DFT results

- tetragonal Li6MoN4 (space group #137), holes in the valence band: r²SCAN + spin-orbit coupling Seebeck coefficient S at room temperature and doping concentration 1e+18 cm⁻³ 609 μV/K, Seebeck coefficient S at room temperature and doping concentration 1e+19 cm⁻³ 412 μV/K, Seebeck coefficient S at room temperature and doping concentration 1e+20 cm⁻³ 226 μV/K, Seebeck coefficient S at room temperature and doping concentration 1e+21 cm⁻³ 107 μV/K
- tetragonal MgSb2 (space group #98), temperature: 300: Boltzmann equation in r²SCAN+rVV10 κl,avg (300 K, phonon BTE, r2SCAN) 3.49 W/m-K, lattice thermal conductivity along the least conductive direction at room temperature (BTE, r2SCAN) 3.11 W/m-K, r2SCAN Boltzmann-transport lattice thermal conductivity anisotropy (highest/lowest direction) at room temperature 1.37, mean ratio of phonon line width to phonon frequency at room temperature (DFT-BTE, r2SCAN) 1.11 %, ratio of coherence conductivity κc to total lattice thermal conductivity κL at room temperature (BTE with the r2SCAN functional) 1.45 %